Computed values

| Crystal | Space group | Case | Theory | Remark | Result |
|---|---|---|---|---|---|
| Ba3Ni2Zn4 | No. 12 | - | r2SCAN | - | elastic stiffness C44 8.0 GPa; elastic stiffness C55 12.6 GPa; elastic stiffness C66 13.8 GPa; elastic stiffness C15 1.4 GPa; elastic stiffness C25 -2.6 GPa; elastic stiffness C35 0.2 GPa |
| strontianite (SrCO3) | - | - | r²SCAN shifted to the HSE06 gap | - | optical absorption edge at 1 μm⁻¹ (direct transitions only) 7.36 eV; calculated energy difference ΔE (absorption onset minus band gap) 0.91 eV; optical absorption edge at 10 μm⁻¹ (direct transitions only) 8.49 eV; α at 589 nm (direct transitions only) 0.00 per μm; ideal solar cell efficiency for a 0.5 μm thick absorber with direct absorption only 0.0 % |
| IrSb2 | Pnnm | - | r2SCAN | - | average Bader volume per Ir atom 22.0 Å³; average Bader volume per Sb atom 23.0 Å³ |
| LaIr2P2 | No. 129 | - | r2SCAN | - | ρλ along the worst axis 49.7 ×10⁻¹⁶ Ω m² |
| In2GeTe4 | No. 121 | mobile holes (h⁺) | r²SCAN + SOC | The undoped crystal's own electrons and holes change the coefficient by 10 μV/K or more up to 10¹⁹ per cm³ at 300 K, up to 10²⁰ at 600 K and up to 10²⁰ at 900 K, and the second set's often at heavier doping and lower temperature too. Those values, of which some even have their sign reversed, hang on the gap, and on giving electrons and holes the same relaxation time. r2SCAN usually makes a gap too narrow. HSE06 gives these bands a gap of 0.29 eV | thermoelectric power at 600 K and a carrier density of 1e+18 cm⁻³ -34 uV/K; thermoelectric power at 600 K and a carrier density of 1e+19 cm⁻³ -8 uV/K; thermoelectric power at 600 K and a carrier density of 1e+20 cm⁻³ 153 uV/K; thermoelectric power at 600 K and a carrier density of 1e+21 cm⁻³ 70 uV/K |
| LaAgGa | No. 44 | - | r2SCAN | - | G-modulus 29.0 GPa; modulus of elasticity 75.9 GPa; Poisson's ratio 0.31; ρ_calc 7.43 g cm⁻³; bulk modulus (K) 64.7 GPa; universal anisotropy index (5G_V/GR + KV/KR − 6) 0.65 |
| Sr2Ca3Sb4 | No. 14 | - | r²SCAN+rVV10 | - | average frequency weighted by the Sr partial VDOS 99 cm^-1; average frequency weighted by the Ca partial VDOS 159 cm^-1; average frequency weighted by the Sb partial VDOS 96 cm^-1 |
| LaAgAs2 | No. 57 | - | r2SCAN | - | La 5d contribution to N(EF) in states per eV per La atom 0.062; La 4f contribution to N(EF) in states per eV per La atom 0.030; Ag 4d contribution to N(EF) in states per eV per Ag atom 0.029; As 4s contribution to N(EF) in states per eV per As atom 0.007; As 4p contribution to N(EF) in states per eV per As atom 0.12 |
| HgAl4As4Se | R3m | - | PET-OMAD-S+D3(BJ) (machine-learned potential) | - | min. optical phonon freq. at Γ (imag. as negative) 22.16 cm^-1 |
| Ga(NO2)(NO3)4 | No. 5 | - | r²SCAN+rVV10 shifted to the HSE06 gap | - | optical absorption edge at 1 μm⁻¹ (direct transitions only) 3.72 eV; calculated energy difference ΔE (absorption onset minus band gap) 0.00 eV; optical absorption edge at 10 μm⁻¹ (direct transitions only) 3.84 eV; α at 589 nm (direct transitions only) 0.00 per μm; ideal solar cell efficiency for a 0.5 μm thick absorber with direct absorption only 0.5 % |
| Sr3GeO | No. 74 | - | HSE06 + SOC | - | undoped thermopower at room temperature with ∇T along a -2 uV/K; undoped thermopower at 600 K with ∇T along a -46 uV/K; undoped thermopower at 900 K with ∇T along a -40 uV/K; intrinsic b-axis thermopower at room temperature -192 uV/K; intrinsic b-axis thermopower at 600 K 16 uV/K; intrinsic b-axis thermopower at 900 K 42 uV/K |
| Cd3Be3Se5Te | No. 156 | - | PBEsol | - | formation energy from the elements -0.5 eV atom⁻¹ |
| AgCuHgSnTe4 | I-4 | interstitial I | a hydrogen-like model (on r²SCAN's band mass) | a hydrogen-like estimate | donor transition level below the conduction band minimum 0.01 eV; min(ET − EV, EC − ET) for the deepest defect level 0.01 eV |
| Rb2SnBr2F4 | No. 139 | - | r²SCAN+rVV10 | - | energy spacing of the two uppermost valence bands 0.00 eV |
| Cs2NiRhS4 | No. 13 | ε_[010] = -2%, uniaxial | HSE06 | - | volume per atom 22 Å³/atom |
| TaVO5 | No. 14 | v_V defect, site multiplicity 4, Wyckoff letter e, coordinates 0.15 0.74 0.56 | r²SCAN with HSE06 band edges | - | (0/−1) charge transition level above the VBM 2.15 eV; (0/−1) charge transition level below the CBM 1.46 eV; (−1/−5) charge transition level above the VBM 2.58 eV; (−1/−5) charge transition level below the CBM 1.02 eV |
| Sc2ZrN | No. 71 | - | r2SCAN | - | unscreened plasma frequency 3.34 eV; rms Fermi velocity ⟨v_F²⟩^(1/2) 3.27 ×10⁵ m/s; resistivity–mean free path product (ρλ) 15.0 ×10⁻¹⁶ Ω m²; ħω_p,min 2.73 eV; ωp,max 3.84 eV; figure of merit ρλ along the optimal transport axis 12.0 ×10⁻¹⁶ Ω m² |
| VMo3Se8 | No. 187 | evaluated at temperature T = 300 K | r²SCAN+rVV10 | - | cubic force at classical thermal amplitudes (% of harmonic) 13; four-phonon percentage of the total scattering rate of heat-carrying phonons 2; percentage contribution of tunneling to thermal conductivity 0.00 |
| Ta5Ir4Pd | No. 123 | - | r2SCAN | - | interband contribution to ε2 at 0.5 eV 67; interband contribution to ε2 at 0.75 eV 39; interband contribution to ε2 at 1 eV 22; interband contribution to ε2 at 1.25 eV 16; interband contribution to ε2 at 1.5 eV 14; interband contribution to ε2 at 2 eV 15 |
| Sm3AgSiS7 | No. 173 | evaluated at temperature T = 300 K | r2SCAN | - | phonon frequency at which cumulative κ_lat reaches 50% of the total 45 cm^-1; phonon frequency at which cumulative κ_lat reaches 90% of the total 94 cm^-1 |
| ordered Ga0.75Al0.25Sb | No. 215 | - | r²SCAN+rVV10 | - | average partial charge on gallium by Bader partitioning 0.38 e; average partial charge on aluminum by Bader partitioning 1.80 e; average partial charge on antimony by Bader partitioning -0.74 e |
| CaTiAs2 | No. 166 | - | r2SCAN | - | ρλ along the worst axis 54.0 ×10⁻¹⁶ Ω m² |
| CuSnAs | P3m1 | - | r2SCAN | - | real dielectric function ε1(633 nm) -4.4; ε2 at 633 nm 39 |
| Rh8Ir | I4/mmm | 193Ir Mössbauer spectrum | r2SCAN | - | Ir isomer shift relative to Ir metal 0.79 mm/s |